HSE predicts that MgAlGaSe4 [P222] (3 + 3 superlattice) has a ρ of 4.087 g cm⁻³, a ⟨d_NN⟩ of 2.438 Å, a cell length a of 5.474 Å, a lattice parameter b of 5.934 Å, a c of 16.39 Å and a mean bond length at the Al site for 4-fold coordination of 2.408 Å.